DFT results

compound	space group	theory	result
trigonal Hf$_{3}$CP$_{2}$	P$\bar{3}$m1	DFT-r2SCAN	Hf 5d contribution to N(E$_{F}$) in states per eV per Hf atom 0.43; C 2p contribution to N(E$_{F}$) in states per eV per C atom 0.13; P 3p contribution to N(E$_{F}$) in states per eV per P atom 0.12
Au3Ga2Sn	Pmma	DFT-r2SCAN	Au 5d contribution to N(E$_{F}$) in states per eV per Au atom 0.087; Ga 4s contribution to N(E$_{F}$) in states per eV per Ga atom 0.10; Ga 4p contribution to N(E$_{F}$) in states per eV per Ga atom 0.33; Sn 5s contribution to N(E$_{F}$) in states per eV per Sn atom 0.089; Sn 5p contribution to N(E$_{F}$) in states per eV per Sn atom 0.41
MnPd3Ga	C2/c	DFT-r2SCAN	Mn 3d contribution to N(E$_{F}$) in states per eV per Mn atom 0.25; Pd 4d contribution to N(E$_{F}$) in states per eV per Pd atom 0.19; Ga 4s contribution to N(E$_{F}$) in states per eV per Ga atom 0.073; Ga 4p contribution to N(E$_{F}$) in states per eV per Ga atom 0.40
Y4MgRuCu2	R-3m	DFT-r2SCAN	Y 4d contribution to N(E$_{F}$) in states per eV per Y atom 0.87; Ru 4d contribution to N(E$_{F}$) in states per eV per Ru atom 0.41; Cu 3d contribution to N(E$_{F}$) in states per eV per Cu atom 0.12
eta-Ti$_{3}$NiAl$_{2}$O	-	DFT-r2SCAN	Ti 3d contribution to N(E$_{F}$) in states per eV per Ti atom 0.91; Ni 3d contribution to N(E$_{F}$) in states per eV per Ni atom 0.47; Al 3p contribution to N(E$_{F}$) in states per eV per Al atom 0.11; O 2p contribution to N(E$_{F}$) in states per eV per O atom 0.053
Sc11Ga4Al9	Cmmm	DFT-r2SCAN	Sc 3d contribution to N(E$_{F}$) in states per eV per Sc atom 0.58; Ga 4s contribution to N(E$_{F}$) in states per eV per Ga atom 0.008; Ga 4p contribution to N(E$_{F}$) in states per eV per Ga atom 0.15; Al 3p contribution to N(E$_{F}$) in states per eV per Al atom 0.11
cubic Co$_{25}$Ni$_{4}$	I$\bar{4}$3m	DFT-r2SCAN	Co 3d contribution to N(E$_{F}$) in states per eV per Co atom 0.80; Ni 3d contribution to N(E$_{F}$) in states per eV per Ni atom 1.33
TiV2Ga	Cmcm	DFT-r2SCAN	Ti 3d contribution to N(E$_{F}$) in states per eV per Ti atom 1.38; V 3d contribution to N(E$_{F}$) in states per eV per V atom 0.95; Ga 4s contribution to N(E$_{F}$) in states per eV per Ga atom 0.013; Ga 4p contribution to N(E$_{F}$) in states per eV per Ga atom 0.25
monoclinic TiPdAu$_{4}$	C2/m	DFT-r2SCAN	Ti 3d contribution to N(E$_{F}$) in states per eV per Ti atom 1.39; Pd 4d contribution to N(E$_{F}$) in states per eV per Pd atom 0.30; Au 5d contribution to N(E$_{F}$) in states per eV per Au atom 0.073
hexagonal Zr$_{6}$RuAl$_{2}$	P$\bar{6}$2m	DFT-r2SCAN	Zr 4d contribution to N(E$_{F}$) in states per eV per Zr atom 1.14; Ru 4d contribution to N(E$_{F}$) in states per eV per Ru atom 0.47; Al 3p contribution to N(E$_{F}$) in states per eV per Al atom 0.36
rhombohedral Hf$_{2}$Al$_{4}$C$_{5}$	R$\bar{3}$m	DFT-r2SCAN	Hf 5d contribution to N(E$_{F}$) in states per eV per Hf atom 0.16; Al 3p contribution to N(E$_{F}$) in states per eV per Al atom 0.014; C 2p contribution to N(E$_{F}$) in states per eV per C atom 0.25
tetragonal Ba$_{7}$ZnBi$_{2}$O$_{2}$	I4/mmm	r2SCAN+rVV10	Ba 5d contribution to N(E$_{F}$) in states per eV per Ba atom 0.24; Zn 3d contribution to N(E$_{F}$) in states per eV per Zn atom 0.002; Bi 6s contribution to N(E$_{F}$) in states per eV per Bi atom 0.004; Bi 6p contribution to N(E$_{F}$) in states per eV per Bi atom 0.043; O 2p contribution to N(E$_{F}$) in states per eV per O atom 0.004